First-principles data

formula  symmetry  method  result
rhombohedral Cs2INa  R-3m  DFT-r2SCAN  net spin moment 0.00 μB/atom
KCu2Se2  I4/mmm  r²SCAN+rVV10  ω_max(Γ) without LO-TO splitting 198 1/cm; lowest optical phonon frequency 85 1/cm; ν(K) for oscillation in unison with its own images 102 1/cm
cubic Ga3Li  Pm-3m  DFT-r2SCAN  net spin moment 0.00 μB/atom
tetragonal Al2S4Sr  I-4  DFT-PBE  volume 24.9 Å^3/atom